Task: estimate the r2SCAN+rVV10 result for LiPt2Zn (space group I4/mmm).
Answer: magnetic moment per formula unit 0.00 μB

Q: What does r2SCAN+rVV10 give for Ni5GeTe2 (space group I4/mmm)?
A: The magnetic moment per formula unit is 0.00 μB.